Computed values

[r2SCAN+U] KWO3 (Pm-3m): unit cell volume (5 atoms) = 60.90 Å³, volume per atom = 12.18 Å³
[r²SCAN] PbSi2 (P3m1): conventional cell volume (6 atoms) = 157.1 Å³
[LDA] HfTi2O (Cmmm): cell volume (8 atoms) = 109.8 Å³
[PET-OMAD-S (machine-learned potential)] MoAl (P4/nmm): unit cell volume (Z = 2) = 60.00 Å³
[rev-vdW-DF2] Cr2Se2Te (R3m): conventional cell volume (hexagonal axes, 15 atoms) = 319.0 Å³
[r2SCAN+rVV10] CaSn4Te5 (I4/mmm): volume of the conventional unit cell (20 atoms) = 638.4 Å³
[LDA] RuSn2 (I4/mcm): cell volume V (Z = 4) = 229.4 Å³
[r²SCAN] B2SeS (P3m1): unit cell volume = 64.16 Å³, number of atoms in the cell = 4, volume per atom = 16.04 Å³
[SevenNet-l3i5 (machine-learned potential)] YAuOTe (Cmme): conventional cell volume (Z = 4) = 342.9 Å³, volume per atom = 21.43 Å³
[r²SCAN] Nb2CrMn3 (P4/mmm): unit-cell volume = 78.81 Å³, number of formula units Z = 1
[HISS+SOC] Rb3OI (Pm-3m): unit cell volume (5 atoms) = 171.5 Å³, volume per atom = 34.30 Å³
[r2SCAN+U] AgCrVO4 (P4/nmm): cell volume = 169.0 Å³, number of atoms in the cell = 14
[GGA-PBEsol] HfNb2C (Cmmm): conventional cell volume = 125.5 Å³, number of formula units Z = 2, volume per atom = 15.69 Å³
[MACE-MPA-0 (machine-learned potential)] RbBiSTe (R3m): unit cell volume (hexagonal axes, 12 atoms) = 414.2 Å³
[r²SCAN] Rh7Ga3 (C2/m): unit-cell volume = 275.6 Å³, number of formula units Z = 2
[PET-OMat-S (machine-learned potential)] TiV4W (F-43m): cell volume V (24 atoms) = 347.9 Å³